- Pb2Hg4Se3S3 (space group P1): PET-OMAD-S (machine-learned potential) shear modulus (VRH average) 7.31 GPa, Hill Young's modulus E_H 20.15 GPa, isotropic Poisson ratio (VRH) 0.378, polycrystalline longitudinal sound velocity 2.247 km/s, polycrystalline shear wave velocity 0.994 km/s, Debye temperature from elastic constants 108.7 K
- Ba2Ca2OP2 (space group I4/mmm): optB88-vdW shear modulus (VRH average) 35.70 GPa, Hill Young's modulus E_H 87.53 GPa, C11 115.0 GPa, C12 32.26 GPa, C13 22.87 GPa, C33 96.09 GPa
- Fe2Co7Pd3 (space group Cm): SevenNet-0 (machine-learned potential) (remark: doubtful: it relaxed to a cell whose proportions differ from the given one's by over 8%) shear modulus (VRH average) 51.09 GPa, Hill Young's modulus E_H 138.1 GPa, isotropic Poisson ratio (VRH) 0.351, polycrystalline longitudinal sound velocity 4.855 km/s, polycrystalline shear wave velocity 2.324 km/s, Debye temperature from elastic constants 336.7 K
- Hg4S2SeTe (space group C2/m): PET-OMat-S (machine-learned potential) shear modulus (VRH average) 15.85 GPa, Hill Young's modulus E_H 43.06 GPa, isotropic Poisson ratio (VRH) 0.358, polycrystalline longitudinal sound velocity 2.802 km/s, polycrystalline shear wave velocity 1.316 km/s, Debye temperature from elastic constants 152.2 K
- S2Sc4SeSi (space group P2/m): PET-OMat-S (machine-learned potential) shear modulus (VRH average) 51.21 GPa, Hill Young's modulus E_H 127.7 GPa, isotropic Poisson ratio (VRH) 0.247, polycrystalline longitudinal sound velocity 6.337 km/s, polycrystalline shear wave velocity 3.673 km/s, Debye temperature from elastic constants 453.3 K
- C6H8B2Se4 (space group P-1): rVV10 shear modulus (VRH average) 5.28 GPa, Hill Young's modulus E_H 13.85 GPa, isotropic Poisson ratio (VRH) 0.311
- KBr (space group R3m): DFT (r2SCAN) shear modulus (VRH average) 7.88 GPa, Hill Young's modulus E_H 20.24 GPa, C11 23.23 GPa, C12 10.91 GPa, C13 10.21 GPa, C33 32.39 GPa; vs observed: KBr (Fm-3m): shear modulus 8 GPa (polycrystal, 97% dense), Young's modulus 27 GPa
- AgBiS (space group P1): DFT (PBEsol) shear modulus (VRH average) 11.04 GPa, Hill Young's modulus E_H 30.68 GPa, isotropic Poisson ratio (VRH) 0.390, polycrystalline longitudinal sound velocity 2.807 km/s, polycrystalline shear wave velocity 1.191 km/s, Debye temperature from elastic constants 137.4 K
- Al3Ca3Ge2NbO14 (space group P321), at the lattice parameters of Ca3Al3Si2NbO14: DFT (PBEsol) shear modulus (VRH average) 36.99 GPa, Hill Young's modulus E_H 100.8 GPa, C11 151.4 GPa, C12 98.44 GPa, C13 91.23 GPa
- AlCuHfZn (space group F-43m): MACE-MPA-0 (machine-learned potential) shear modulus (VRH average) 33.82 GPa, Hill Young's modulus E_H 92.50 GPa, C11 137.7 GPa, C12 105.8 GPa, C44 55.63 GPa, isotropic Poisson ratio (VRH) 0.368
- Al2SSe2 (space group Cm): MACE-MPA-0+D3(BJ) (machine-learned potential) shear modulus (VRH average) 22.13 GPa, Hill Young's modulus E_H 56.14 GPa, isotropic Poisson ratio (VRH) 0.269
- Bi3O4Br (space group P4/mmm): MACE-MPA-0 (machine-learned potential) shear modulus (VRH average) 21.78 GPa, Hill Young's modulus E_H 59.32 GPa, C11 138.3 GPa, C12 78.22 GPa, C13 37.81 GPa, C33 90.82 GPa
- SrGeF6 (space group Fm-3m): PBEsol+D3(BJ)-ATM shear modulus (VRH average) 20.93 GPa, Hill Young's modulus E_H 55.85 GPa, C11 148.4 GPa, C12 10.11 GPa, C44 6.55 GPa
- Co3Ti5 (space group P4/mmm): PET-OMat-S (machine-learned potential) shear modulus (VRH average) 57.92 GPa, Hill Young's modulus E_H 153.2 GPa, C11 228.0 GPa, C12 114.1 GPa, C13 105.3 GPa, C33 197.0 GPa
- Ag2GeMgO4 (space group I-4): SevenNet-0 (machine-learned potential) shear modulus (VRH average) 9.16 GPa, Hill Young's modulus E_H 26.54 GPa, C11 102.3 GPa, C12 95.79 GPa, C13 75.17 GPa, C33 92.51 GPa
- Y2Ir2Ag (space group Immm): PET-OMat-S (machine-learned potential) shear modulus (VRH average) 30.27 GPa, Hill Young's modulus E_H 83.31 GPa, isotropic Poisson ratio (VRH) 0.376, polycrystalline longitudinal sound velocity 3.793 km/s, polycrystalline shear wave velocity 1.691 km/s, Debye temperature from elastic constants 205.8 K
- Cd3S2Se4Zn3 (space group Pm): Stillinger-Weber (force field) shear modulus (VRH average) 32.32 GPa, Hill Young's modulus E_H 83.29 GPa, isotropic Poisson ratio (VRH) 0.288, polycrystalline longitudinal sound velocity 4.553 km/s, polycrystalline shear wave velocity 2.482 km/s, Debye temperature from elastic constants 285.4 K
- Hf2LiO6Sc (space group R3), at the lattice parameters of LiScPb2O6: DFT (PBEsol) shear modulus (VRH average) 75.64 GPa, Hill Young's modulus E_H 182.5 GPa, C11 220.6 GPa, C12 67.80 GPa, C13 48.63 GPa
- FeNbO4 (space group Cmmm): MACE-MPA-0 (machine-learned potential) (remark: not the ground state) shear modulus (VRH average) 85.90 GPa, Hill Young's modulus E_H 225.0 GPa, isotropic Poisson ratio (VRH) 0.310, polycrystalline longitudinal sound velocity 7.816 km/s, polycrystalline shear wave velocity 4.104 km/s, Debye temperature from elastic constants 604.6 K
- CuIr3Ni2 (space group P3m1): PET-OMat-S (machine-learned potential) shear modulus (VRH average) 98.65 GPa, Hill Young's modulus E_H 260.4 GPa, C11 424.0 GPa, C12 177.8 GPa, C13 151.3 GPa, C33 367.0 GPa
- LiMgP (space group R-3m): PET-OMAD-S+D3(BJ) (machine-learned potential) shear modulus (VRH average) 41.02 GPa, Hill Young's modulus E_H 99.50 GPa, C11 120.3 GPa, C12 35.75 GPa, C13 25.44 GPa, C33 107.7 GPa
- AuLaSi (space group I-4m2): MACE-MPA-0 (machine-learned potential) shear modulus (VRH average) 31.96 GPa, Hill Young's modulus E_H 84.71 GPa, C11 119.9 GPa, C12 52.77 GPa, C13 60.82 GPa, C33 142.3 GPa
- BaCuSb (space group P63/mmc): SOGGA shear modulus (VRH average) 32.39 GPa, Hill Young's modulus E_H 80.52 GPa, C11 108.9 GPa, C12 34.09 GPa, C13 32.21 GPa, C33 67.45 GPa
- Ca3F18GeSn2 (space group R32): PET-MAD-S 1.6 (machine-learned potential) shear modulus (VRH average) 20.11 GPa, Hill Young's modulus E_H 51.32 GPa, C11 50.21 GPa, C12 22.52 GPa, C13 33.82 GPa, C33 81.28 GPa